Q: What does DFT (r2SCAN) give for Cu5MoO4 (P-1)?
A: The unit-cell volume is 231.2 Å³ and the number of atoms in the cell is 20.

Task: estimate the r2SCAN+rVV10 result for 4H-PbI2.
Answer: conventional cell volume 254.6 Å³, number of atoms in the cell 6 and volume per atom 42.43 Å³